Simulation summary

compound & symmetry & functional & result \\
\hline
C5H6MnN2O6 & P21/c & r2SCAN+U+rVV10 & volume of the unit cell (Z = 4) 759.2 Å³ \\
BTe & Fmm2 & vdW-DF-C09 & volume of the unit cell (Z = 8) 338.4 Å³ \\